Simulation summary

DFT (LDA) run on K5NaP2 [P3m1] (remark: doubtful: it includes the strain energy of another functional's geometry) finished: energy of mixing from Na3P and K3P in the P63/mmc structure = 23.60 meV/atom